DFT results

r²SCAN + spin-orbit coupling predicts that DyRh3C (space group Pm-3m) (remark: The undoped crystal's own electrons and holes change the coefficient by 10 μV/K or more up to 10²⁰ per cm³ at 300 K, up to 10²⁰ at 600 K and up to 10²¹ at 900 K, and the second set's often at heavier doping and lower temperature too. Those values, of which some even have their sign reversed, hang on the overlap, and on giving electrons and holes the same relaxation time. r2SCAN can close a real gap. In the DFT code and without spin-orbit coupling, HSE06 gives these bands no gap) has a undoped conductivity over relaxation time (300 K) of 85 ×10¹⁸ per Ω m s, a undoped conductivity over relaxation time (600 K) of 87 ×10¹⁸ per Ω m s and a undoped conductivity over relaxation time (900 K) of 92 ×10¹⁸ per Ω m s.
r²SCAN + spin-orbit coupling gives chalcopyrite lithium gallium ditelluride (space group I-42d) a undoped conductivity over relaxation time (a, 900 K) of 9.3e-05 ×10¹⁸ per Ω m s and a undoped conductivity over relaxation time (c, 900 K) of 8.7e-05 ×10¹⁸ per Ω m s.
HSE06 + spin-orbit coupling gives K2AuP (space group Cmcm) a undoped conductivity over relaxation time (900 K) of 0.0020 ×10¹⁸ per Ω m s.
r²SCAN + spin-orbit coupling gives YSc5N6 (space group C2/m) (remark: The undoped crystal's own electrons and holes change the coefficient by 10 μV/K or more up to 10¹⁹ per cm³ at 600 K and up to 10²⁰ at 900 K, and the second set's often at heavier doping and lower temperature too. Those values, of which some even have their sign reversed, hang on the gap, and on giving electrons and holes the same relaxation time. r2SCAN usually makes a gap too narrow. HSE06 gives these bands a gap of 0.94 eV) a undoped conductivity over relaxation time (third, 300 K) of 0.0020 ×10¹⁸ per Ω m s, a undoped conductivity over relaxation time (third, 600 K) of 0.23 ×10¹⁸ per Ω m s and a undoped conductivity over relaxation time (third, 900 K) of 1.4 ×10¹⁸ per Ω m s.
r²SCAN + spin-orbit coupling predicts that Li3PrBi2 (space group P-3m1) (remark: The undoped crystal's own electrons and holes change the coefficient by 10 μV/K or more up to 10²⁰ per cm³ at 300 K, up to 10²⁰ at 600 K and up to 10²⁰ at 900 K, and the second set's often at heavier doping and lower temperature too. Those values, of which some even have their sign reversed, hang on the overlap, and on giving electrons and holes the same relaxation time. r2SCAN can close a real gap. In the DFT code and without spin-orbit coupling, HSE06 gives these bands no gap) has a undoped conductivity over relaxation time (a, 300 K) of 39 ×10¹⁸ per Ω m s, a undoped conductivity over relaxation time (a, 600 K) of 42 ×10¹⁸ per Ω m s, a undoped conductivity over relaxation time (a, 900 K) of 48 ×10¹⁸ per Ω m s, a undoped conductivity over relaxation time (c, 300 K) of 36 ×10¹⁸ per Ω m s, a undoped conductivity over relaxation time (c, 600 K) of 37 ×10¹⁸ per Ω m s and a undoped conductivity over relaxation time (c, 900 K) of 38 ×10¹⁸ per Ω m s.
HSE06 + spin-orbit coupling gives diantimony triselenide (space group Fdd2) a undoped conductivity over relaxation time (a, 300 K) of 0.00027 ×10¹⁸ per Ω m s, a undoped conductivity over relaxation time (a, 600 K) of 0.046 ×10¹⁸ per Ω m s, a undoped conductivity over relaxation time (a, 900 K) of 0.43 ×10¹⁸ per Ω m s, a undoped conductivity over relaxation time (b, 300 K) of 0.0018 ×10¹⁸ per Ω m s, a undoped conductivity over relaxation time (b, 600 K) of 0.24 ×10¹⁸ per Ω m s and a undoped conductivity over relaxation time (b, 900 K) of 1.7 ×10¹⁸ per Ω m s.
r²SCAN + spin-orbit coupling gives Rh3InSnSe2 (space group R-3m) (remark: The undoped crystal's own electrons and holes change the coefficient by 10 μV/K or more up to 10²⁰ per cm³ at 300 K, up to 10²¹ at 600 K and up to 10²¹ at 900 K, and the second set's often at heavier doping and lower temperature too. Those values, of which some even have their sign reversed, hang on the overlap, and on giving electrons and holes the same relaxation time. r2SCAN can close a real gap. HSE06 gives these bands no gap) a undoped conductivity over relaxation time (a, 300 K) of 61 ×10¹⁸ per Ω m s, a undoped conductivity over relaxation time (a, 600 K) of 66 ×10¹⁸ per Ω m s, a undoped conductivity over relaxation time (a, 900 K) of 73 ×10¹⁸ per Ω m s, a undoped conductivity over relaxation time (c, 300 K) of 55 ×10¹⁸ per Ω m s, a undoped conductivity over relaxation time (c, 600 K) of 60 ×10¹⁸ per Ω m s and a undoped conductivity over relaxation time (c, 900 K) of 70 ×10¹⁸ per Ω m s.
r²SCAN + spin-orbit coupling predicts that ruarsite (RuAsS) (space group P21/c) (remark: The undoped crystal's own electrons and holes change the coefficient by 10 μV/K or more up to 10¹⁹ per cm³ at 900 K, and the second set's often at heavier doping and lower temperature too. Those values hang on the gap, and on giving electrons and holes the same relaxation time. r2SCAN usually makes a gap too narrow. HSE06 gives these bands a gap of 1.51 eV) has a undoped conductivity over relaxation time (600 K) of 0.00071 ×10¹⁸ per Ω m s and a undoped conductivity over relaxation time (900 K) of 0.034 ×10¹⁸ per Ω m s.
HSE06 + spin-orbit coupling predicts that yttrium pentaphosphide (space group P2_1/m) has a undoped conductivity over relaxation time (600 K) of 0.0043 ×10¹⁸ per Ω m s and a undoped conductivity over relaxation time (900 K) of 0.078 ×10¹⁸ per Ω m s.
r²SCAN + spin-orbit coupling predicts that ilmenite silver metaantimonate (space group R-3) (remark: The undoped crystal's own electrons and holes change the coefficient by 10 μV/K or more up to 10¹⁹ per cm³ at 600 K and up to 10²⁰ at 900 K, and the second set's often at heavier doping and lower temperature too. Those values, of which some even have their sign reversed, hang on the gap, and on giving electrons and holes the same relaxation time. r2SCAN usually makes a gap too narrow. HSE06 gives these bands a gap of 1.79 eV) has a undoped conductivity over relaxation time (a, 600 K) of 0.036 ×10¹⁸ per Ω m s, a undoped conductivity over relaxation time (a, 900 K) of 0.45 ×10¹⁸ per Ω m s, a undoped conductivity over relaxation time (c, 600 K) of 0.035 ×10¹⁸ per Ω m s and a undoped conductivity over relaxation time (c, 900 K) of 0.44 ×10¹⁸ per Ω m s.
r²SCAN + spin-orbit coupling predicts that delta′-niobium(III) nitride (remark: The undoped crystal's own electrons and holes change the coefficient by 10 μV/K or more up to 10²¹ per cm³ at 300 K, up to 10²¹ at 600 K and up to 10²¹ at 900 K, and the second set's often at heavier doping and lower temperature too. Those values hang on the overlap, and on giving electrons and holes the same relaxation time. r2SCAN can close a real gap. HSE06 gives these bands no gap) has a undoped conductivity over relaxation time (a, 300 K) of 170 ×10¹⁸ per Ω m s, a undoped conductivity over relaxation time (a, 600 K) of 170 ×10¹⁸ per Ω m s, a undoped conductivity over relaxation time (a, 900 K) of 180 ×10¹⁸ per Ω m s, a undoped conductivity over relaxation time (c, 300 K) of 240 ×10¹⁸ per Ω m s, a undoped conductivity over relaxation time (c, 600 K) of 240 ×10¹⁸ per Ω m s and a undoped conductivity over relaxation time (c, 900 K) of 240 ×10¹⁸ per Ω m s.
HSE06 + spin-orbit coupling predicts that NaAlGe (space group P4/nmm) has a undoped conductivity over relaxation time (300 K) of 38 ×10¹⁸ per Ω m s, a undoped conductivity over relaxation time (600 K) of 44 ×10¹⁸ per Ω m s and a undoped conductivity over relaxation time (900 K) of 49 ×10¹⁸ per Ω m s.
HSE06 + spin-orbit coupling predicts that RuGa3 (space group P4_2/mnm) has a undoped conductivity over relaxation time (a, 600 K) of 0.0031 ×10¹⁸ per Ω m s, a undoped conductivity over relaxation time (a, 900 K) of 0.076 ×10¹⁸ per Ω m s, a undoped conductivity over relaxation time (c, 600 K) of 0.0050 ×10¹⁸ per Ω m s and a undoped conductivity over relaxation time (c, 900 K) of 0.12 ×10¹⁸ per Ω m s.
HSE06 + spin-orbit coupling gives Zr2TiNi4Sb4 (space group I-42m) a undoped conductivity over relaxation time (600 K) of 0.012 ×10¹⁸ per Ω m s and a undoped conductivity over relaxation time (900 K) of 0.20 ×10¹⁸ per Ω m s.
HSE06 + spin-orbit coupling predicts that Sr3In5 (space group Cmcm) has a undoped conductivity over relaxation time (a, 300 K) of 260 ×10¹⁸ per Ω m s, a undoped conductivity over relaxation time (a, 600 K) of 250 ×10¹⁸ per Ω m s, a undoped conductivity over relaxation time (a, 900 K) of 240 ×10¹⁸ per Ω m s, a undoped conductivity over relaxation time (b, 300 K) of 70 ×10¹⁸ per Ω m s, a undoped conductivity over relaxation time (b, 600 K) of 70 ×10¹⁸ per Ω m s and a undoped conductivity over relaxation time (b, 900 K) of 71 ×10¹⁸ per Ω m s.
HSE06 + spin-orbit coupling predicts that MgHgTe2 (space group Pmn21) has a undoped conductivity over relaxation time (600 K) of 4.9e-05 ×10¹⁸ per Ω m s and a undoped conductivity over relaxation time (900 K) of 0.0037 ×10¹⁸ per Ω m s.